DFT results

- NiCoGe in Pmc21, No. 26: PBEsol unit cell volume (12 atoms) 134.9 Å³